When non-crystalline Si74N17O9 (density 2.383 g/cm³) is calculated with r²SCAN+rVV10 (remark: a learned potential made the glass), the pressure P is -1.4 GPa.
We ran r²SCAN+rVV10 on non-crystalline B44Si34C22 (density 2.098 g/cm³) (remark: a learned potential made the glass; the alloy has partly unmixed) and found that its pressure P is -7.5 GPa.
When non-crystalline Si67N33 (density 2.723 g/cm³) is calculated with r²SCAN+rVV10 (remark: a learned potential made the glass), the pressure P is 1.3 GPa.